- ScTiTaMoC₄ in P-6m2, #187: DFT-r2SCAN rigidity modulus 190 GPa, Young's modulus E 463 GPa
- LaIr12B6 in R-3m: DFT-r2SCAN rigidity modulus 79.7 GPa, Young's modulus E 219 GPa, Poisson coefficient 0.37, calculated density 16.9 g/cm³, K 289 GPa, universal anisotropic index 1.8
- PdCu₄Al₅ in P4/mmm, #123: DFT-r2SCAN rigidity modulus 48.3 GPa, Young's modulus E 130 GPa, Poisson coefficient 0.34, calculated density 6.23 g/cm³, K 137 GPa, universal anisotropic index 4.1
- SrBiVO5 in P-1: DFT-r2SCAN rigidity modulus 26.7 GPa, Young's modulus E 65.9 GPa, Poisson coefficient 0.23, calculated density 5.59 g/cm³, K 38.7 GPa, universal anisotropic index 2.8
- Rb₃NaPbO₄ in P2₁/c, #14: DFT-r2SCAN rigidity modulus 16.0 GPa, Young's modulus E 41.5 GPa, Poisson coefficient 0.30, calculated density 4.84 g/cm³, K 33.7 GPa, universal anisotropic index 0.21
- Y₄NiAg in F-43m, #216: DFT-r2SCAN rigidity modulus 24.7 GPa, Young's modulus E 65.0 GPa, Poisson coefficient 0.32, calculated density 5.78 g/cm³, K 59.3 GPa, universal anisotropic index 0.01
- BaIrGa in P4/nmm, #129: r²SCAN+rVV10 rigidity modulus 21.7 GPa, Young's modulus E 53.7 GPa, Poisson coefficient 0.24, calculated density 8.46 g/cm³, K 25.3 GPa, universal anisotropic index 3.7
- Cu₂Co(AsO₄)₂ in P-1, #2: r²SCAN+U rigidity modulus 37 GPa, Young's modulus E 94 GPa